When the LaIr2/Ga2AsP(110) interface is calculated with r2SCAN, the interface energy is 0.05 J/m².
When Na2NbH6 [P-62m] is calculated with r2SCAN, the shear modulus is 24 GPa and the Young's modulus is 62 GPa.
When AlCu4Y2Si3 [P-4m2] is calculated with r2SCAN (remark: metallic, and in good metals electrons carry most of the heat), the bulk over shear modulus is 1.77, the longitudinal sound speed is 6.09 km/s, the transverse sound speed is 3.46 km/s, the mean sound speed is 3.84 km/s, the Debye temperature is 456 K and the minimum lattice thermal conductivity is 1.1 W/(m K).
When monoclinic Y2MoO6(010) on top of sulvanite-type Cu3VSe4(110) is calculated with r2SCAN+rVV10 with HSE06 band edges, the valence offset (film less substrate) is -2.62 eV and the conduction offset (film less substrate) is -0.98 eV.